Calculated properties

r2SCAN run on GaAl2CrS6 in C2/c finished: rms displacement u_rms of Ga along [100] at T = 298 K = 0.105 Å, rms displacement u_rms of Ga along [010] at T = 298 K = 0.098 Å, 298 K rms displacement ⟨u_c²⟩^(1/2) of gallium atoms = 0.088 Å, rms displacement u_rms of Al along [100] at T = 298 K = 0.085 Å, rms displacement u_rms of Al along [010] at T = 298 K = 0.085 Å, 298 K rms displacement ⟨u_c²⟩^(1/2) of aluminum atoms = 0.084 Å
r2SCAN run on VCaKO4 in Cmcm finished: rms displacement u_rms of V along [100] at T = 298 K = 0.077 Å, rms displacement u_rms of V along [010] at T = 298 K = 0.070 Å, 298 K rms displacement ⟨u_c²⟩^(1/2) of vanadium atoms = 0.082 Å, rms displacement u_rms of O along [100] at T = 298 K = 0.120 Å, rms displacement u_rms of O along [010] at T = 298 K = 0.103 Å, 298 K rms displacement ⟨u_c²⟩^(1/2) of oxygen atoms = 0.113 Å
r2SCAN+rVV10 run on AcBrClF in R3m finished: 298 K rms displacement ⟨u_c²⟩^(1/2) of actinium atoms = 0.176 Å, rms thermal displacement of Ac atoms normal to the c axis at 298 K = 0.082 Å, 298 K rms displacement ⟨u_c²⟩^(1/2) of bromine atoms = 0.144 Å, rms thermal displacement of Br atoms normal to the c axis at 298 K = 0.144 Å, 298 K rms displacement ⟨u_c²⟩^(1/2) of chlorine atoms = 0.141 Å, rms thermal displacement of Cl atoms normal to the c axis at 298 K = 0.141 Å
r2SCAN run on IrLu6O12 in R-3 finished: 298 K rms displacement ⟨u_c²⟩^(1/2) of lutetium atoms = 0.063 Å, rms thermal displacement of Lu atoms normal to the c axis at 298 K = 0.067 Å, 298 K rms displacement ⟨u_c²⟩^(1/2) of iridium atoms = 0.052 Å, rms thermal displacement of Ir atoms normal to the c axis at 298 K = 0.052 Å, 298 K rms displacement ⟨u_c²⟩^(1/2) of oxygen atoms = 0.075 Å, rms thermal displacement of O atoms normal to the c axis at 298 K = 0.079 Å